Q: What does r2SCAN give for C1 S1 Sc2 (No. 166)?
A: The unit-cell volume (hexagonal axes, 12 atoms) is 183.1 Å³.

Q: What does r2SCAN give for Mg2Zr2CoPdIn2 (P-4m2)?
A: The unit cell volume (8 atoms) is 148.6 Å³.

Task: estimate the LDA result for CuAu-I-type Ga₂AsSb.
Answer: unit-cell volume 99.74 Å³ and number of atoms in the cell 4

Task: estimate the PBE result for Ba2 Hf1 O6 Zr1 (No. 123).
Answer: conventional cell volume (10 atoms) 150.1 Å³

Q: What does r2SCAN give for Cd3MgSeTe3 (R3m)?
A: The unit-cell volume (hexagonal axes) is 795.1 Å³ and the number of formula units Z is 3.

Q: What does TPSS give for Mg2AsTe2 (P63/mmc)?
A: The cell volume (Z = 2) is 257.4 Å³.

Q: What does r2SCAN give for corundum-type Ti2O3 (R-3c)?
A: The unit cell volume (hexagonal axes, Z = 6) is 309.4 Å³ and the volume per atom is 10.31 Å³.

Task: estimate the PBEsol result for calcite-type AlBO₃.
Answer: volume of the unit cell (hexagonal axes, Z = 6) 239.8 Å³ and volume per atom 7.993 Å³

Q: What does PBEsol give for La1 Pt5 (No. 191)?
A: The cell volume (Z = 1) is 109.8 Å³.

Q: What does r2SCAN give for Y2Ag7Al3 (P2/m)?
A: The volume of the unit cell is 231.1 Å³, the number of atoms in the cell is 12 and the volume per atom is 19.26 Å³.

Q: What does PBEsol give for Pd3 Si1 (No. 221)?
A: The unit cell volume is 55.64 Å³ and the number of atoms in the cell is 4.

Q: What does r2SCAN give for Ba1 Ca7 F48 Nb8 (No. 1)?
A: The volume of the conventional unit cell (64 atoms) is 1176 Å³ and the volume per atom is 18.37 Å³.